Calculated properties

Compound & Symmetry & Method & Lowest optical-branch frequency at the BZ center (negative for an imaginary mode) [cm^-1] \\
\hline
ScAuPtZn & F-43m & DFT-PBEsol & 72.83 \\